First-principles data

When monoclinic MnSb2S4 (C2/m) (at 300 K) is calculated with r2SCAN+rVV10, the frequency below which heat is carried in 100 nm grains (50%) is 44 cm-1 and the frequency below which heat is carried in 100 nm grains (90%) is 147 cm-1.
We ran r2SCAN+U on As2MnO6 (No. 162) (600 K) and found that its frequency below which heat is carried in 100 nm grains (50%) is 118 cm-1 and its frequency below which heat is carried in 100 nm grains (90%) is 418 cm-1.
We ran r2SCAN on AgF4Sr (No. 140) (300 K) and found that its frequency below which heat is carried in 100 nm grains (50%) is 50 cm-1 and its frequency below which heat is carried in 100 nm grains (90%) is 209 cm-1.
We ran r2SCAN+rVV10 on vacancy-ordered double perovskite rubidium hexachloropalladate (300 K) and found that its frequency below which heat is carried in 100 nm grains (50%) is 40 cm-1 and its frequency below which heat is carried in 100 nm grains (90%) is 69 cm-1.